First-principles data

Formula; Symmetry; Functional; Colour CIELAB (L*); Colour CIELAB (a*); Colour CIELAB (b*); Colour CIELAB (C*)
Ni6AlB2; Immm; DFT-r2SCAN; 82; -2; 6; 6